DFT results

| Compound | Symmetry | System | Functional | Calculated band gap [eV] | experimental value |
|---|---|---|---|---|---|
| La3NSeTe | P2_1/m | - | hybrid DFT (HSE06) | 0.0 | - |
| C8H16Cl2S2Se | C2/c | - | hybrid DFT (HSE06) | 3.3 | - |
| Cs2PaSe4Sr | P2/m | - | r²SCAN+rVV10 | 0.8 | - |
| Mn2CoPt2Pd3 | Amm2 | at 10 GPa | DFT (r2SCAN) | 0.0 | - |
| Cs2MgSe8Sn3 | P2_12_12_1 | using the r2SCAN-rVV10 relaxed structure | G0W0 from r²SCAN, plus r²SCAN's shift by spin-orbit coupling | 2.6 | band gap = 1.92 eV (orthorhombic) |
| Tl2CeAg2Te4 | C2/m | - | hybrid DFT (HSE06) | 0.7 | - |
| TiNb2Ru4Al | R-3m | +1% biaxial strain in the (0001) plane | r²SCAN+D3(BJ)-ATM | 0.0 | - |
| ordered Ba2Sn0.5Ge0.5Bi2 | Cm | - | hybrid DFT (HSE06) | 0.0 | - |
| SrGeBr6 | Fm-3m | - | DD-RSH-CAM | 2.9 | - |
| AcCs2ScSe4 | P2/m | - | r²SCAN+rVV10 | 1.9 | - |
| Sr15AcBiCr15O64 | P1 | - | hybrid DFT (HSE06) | 3.5 | - |
| V6AlSn | P-3 | - | hybrid DFT (HSE06) | 0.0 | - |